Calculations on monoclinic MgCd3SeTe3 (#8) with PET-MAD-S 1.6+D3(BJ) (machine-learned potential) yield a unit cell volume (16 atoms) of 521.3 Å³.
Calculations on monoclinic Cu2CdSiS3Se (#8) with DFT (r2SCAN) yield a unit cell volume of 317.8 Å³, a number of atoms in the cell of 16 and a volume per atom of 19.86 Å³.
Calculations on hexagonal La3LuBeS7 (#173) with DFT (r2SCAN) yield a unit cell volume of 568.3 Å³ and a number of atoms in the cell of 24.
Calculations on IrPdAl4 (C2/m) with DFT (r2SCAN) yield a unit cell volume of 172.0 Å³, a number of formula units Z of 2 and a volume per atom of 14.33 Å³.
With r²SCAN+rVV10, we obtain for AlPO4 (I-4) a unit cell volume of 177.6 Å³ and a number of atoms in the cell of 12.
With SevenNet-0 (machine-learned potential), we obtain for orthorhombic CaRuO3 (#63) a unit cell volume (20 atoms) of 230.2 Å³ and a volume per atom of 11.51 Å³.
With DFT (r2SCAN), we obtain for tetragonal TaCo4Ga3 (#139) a unit cell volume of 196.8 Å³ and a number of formula units Z of 2.
Calculations on rhombohedral Ta2WB6 (#166) with PET-OMat-S (machine-learned potential) yield a unit cell volume (hexagonal axes) of 246.1 Å³ and a number of atoms in the cell of 27.
Calculations on orthorhombic TiRh5 (#65) with r²SCAN+SOC yield a unit cell volume of 166.8 Å³ and a number of atoms in the cell of 12.
Calculations on hexagonal LaIr3Ge2 (#191) with PET-MAD-S 1.6 (machine-learned potential) yield a unit cell volume of 106.8 Å³ and a number of formula units Z of 1.
Calculations on tetragonal Sc4GeTe4 (#87) with DFT (r2SCAN) yield a unit cell volume of 491.6 Å³, a number of atoms in the cell of 18 and a volume per atom of 27.31 Å³.
Calculations on HgZr2TiS6 (P3m1) with DFT (r2SCAN) yield a unit cell volume (10 atoms) of 239.2 Å³ and a volume per atom of 23.92 Å³.
With DFT-PBE, we obtain for cubic LaPb3 (#221) a unit cell volume of 123.3 Å³ and a number of formula units Z of 1.
Calculations on L10 PdZn (#123) with DFT (r2SCAN) yield a unit cell volume of 27.84 Å³ and a number of atoms in the cell of 2.
Calculations on β-NaVO3 (Pnma) with DFT (r2SCAN) yield a unit cell volume of 274.2 Å³, a number of formula units Z of 4 and a volume per atom of 13.71 Å³.
With MACE-MPA-0 (machine-learned potential), we obtain for trigonal HfMn3Li8 (#156) (remark: not the ground state) a unit cell volume of 190.9 Å³ and a number of formula units Z of 1.
Calculations on monoclinic Au2Cr2O7 (#12) with SevenNet-0 (machine-learned potential) (remark: doubtful: it relaxed to a cell whose proportions differ from the given one's by over 8%) yield a unit cell volume of 351.0 Å³, a number of formula units Z of 2 and a volume per atom of 15.95 Å³.
With HISS, we obtain for orthorhombic ScTaB4 (#71) a unit cell volume of 110.4 Å³ and a number of atoms in the cell of 12.
Calculations on triclinic Cs2SbCl4F2 (#2) with r²SCAN+rVV10 yield a unit cell volume (9 atoms) of 247.5 Å³.
With r²SCAN+rVV10, we obtain for triclinic CoSn3Sb3 (#1) a unit cell volume of 182.7 Å³, a number of atoms in the cell of 7 and a volume per atom of 26.10 Å³.
Calculations on tetragonal Ni2Al5 (#139) with MACE-MPA-0 (machine-learned potential) yield a unit cell volume of 195.3 Å³ and a number of formula units Z of 2.
With mBEEF, we obtain for tetragonal YScGa (#129) a unit cell volume (6 atoms) of 146.4 Å³.
With MACE-MPA-0 (machine-learned potential), we obtain for Zr5Cu3 (P4/mmm) a unit cell volume of 152.4 Å³ and a number of formula units Z of 1.
Calculations on orthorhombic CaBi2O(BO3)2 (#62) with r²SCAN+rVV10 yield a unit cell volume of 600.5 Å³, a number of formula units Z of 4 and a volume per atom of 12.51 Å³.
Calculations on tetragonal V5Mo4Cr (#123) with DFT (r2SCAN) yield a unit cell volume (10 atoms) of 140.2 Å³.
With r²SCAN+U, we obtain for Co3TiO5 (C2/m) a unit cell volume (36 atoms) of 380.9 Å³.
Calculations on monoclinic Sc2InAl3As6 (#6) with DFT-PBEsol yield a unit cell volume of 234.1 Å³ and a number of atoms in the cell of 12.
With DFT (LDA), we obtain for B2 NiMn (Pm-3m) a unit cell volume (Z = 1) of 22.77 Å³ and a volume per atom of 11.39 Å³.
Calculations on PtPdTe4 (C2/m) with DFT-PBEsol yield a unit cell volume of 288.7 Å³ and a number of atoms in the cell of 12.
Calculations on cubic AcGaO3 (#221) with hybrid DFT (HSE06) yield a unit cell volume of 60.85 Å³ and a number of atoms in the cell of 5.
With r²SCAN+rVV10, we obtain for PbSb2O6 (P-31m) a unit cell volume (9 atoms) of 130.6 Å³ and a volume per atom of 14.52 Å³.
Calculations on Fe6AlSi (P4/mmm) with PET-OMat-S (machine-learned potential) yield a unit cell volume of 94.29 Å³ and a number of formula units Z of 1.